Simulation summary

Compound & Space group & System & Functional & Calculated band gap [eV] \\
\hline
TiFePt₆ & P4/mmm, no. 123 & - & r2SCAN & 0.00 \\
Rb₂TlI₃ & Immm, no. 71 & -1.5% biaxial strain in the (001) plane & GW (G0W0@HSE06) & 5.47 \\
ZrSiC₂ & R3m, no. 160 & - & PBEsol & 0.94 \\
Bi7Ti4TaO21 & C2 & - & HSE06 & 3.88 \\